crystal & space group & method & remark & ΔH$_{mix}$ relative to AgGaTe$_2$ (P-4m2) and AgInTe$_2$ (P-4m2) [meV per atom] \\
\hline
Ag$_3$InGa$_2$Te$_6$ & C2 & DFT-HSE06 & doubtful: it includes the strain energy of another functional's geometry & -1.127 \\